First-principles data

Compound  Space group  Method  Result
Ba6P3N  R-3  r²SCAN+rVV10 shifted to the HSE06 gap  static index of refraction (electronic only) 2.63; optical dielectric constant 6.92; index of refraction n for 589 nm light 3.03; long-wavelength birefringence 0.052; Δn at 589 nm 0.081; photon energy hν at the 1 per micron onset of direct absorption 1.72 eV
Fr2WOCl5  I4mm  r²SCAN+U+rVV10 shifted to the HSE06 gap  static index of refraction (electronic only) 1.86; optical dielectric constant 3.47; index of refraction n for 589 nm light 1.92; long-wavelength birefringence 0.026; Δn at 589 nm 0.027; νd 20
SrLaON  R3m, no. 160  r²SCAN shifted to the HSE06 gap  static index of refraction (electronic only) 2.25; optical dielectric constant 5.07; index of refraction n for 589 nm light 2.39; long-wavelength birefringence 0.098; Δn at 589 nm 0.134; photon energy hν at the 1 per micron onset of direct absorption 2.71 eV
Na4Mg3H10  I4/mmm, no. 139  r²SCAN shifted to the HSE06 gap  static index of refraction (electronic only) 1.75; optical dielectric constant 3.06; index of refraction n for 589 nm light 1.80; long-wavelength birefringence 0.007; Δn at 589 nm 0.007; νd 23
PbMgNiO4  Imma, no. 74  r²SCAN+U shifted to the HSE06 gap  static index of refraction (electronic only) 2.04; optical dielectric constant 4.16; index of refraction n for 589 nm light 2.11; long-wavelength birefringence 0.100; Δn at 589 nm 0.110; photon energy hν at the 1 per micron onset of direct absorption 3.15 eV
BaCu2CdF8  I422, no. 97  r²SCAN shifted to the HSE06 gap  static index of refraction (electronic only) 1.53; optical dielectric constant 2.33; index of refraction n for 589 nm light 1.54; long-wavelength birefringence 0.019; Δn at 589 nm 0.021; νd 72
BiZnF5  C2/c, no. 15  r²SCAN shifted to the HSE06 gap + SOC  static index of refraction (electronic only) 1.64; optical dielectric constant 2.69; index of refraction n for 589 nm light 1.67; long-wavelength birefringence 0.028; Δn at 589 nm 0.026; νd 29
RbPbSbBr6  P312, no. 149  r²SCAN+rVV10 shifted to the HSE06 gap  static index of refraction (electronic only) 2.06; optical dielectric constant 4.23; index of refraction n for 589 nm light 2.17; long-wavelength birefringence 0.021; Δn at 589 nm 0.029; νd 12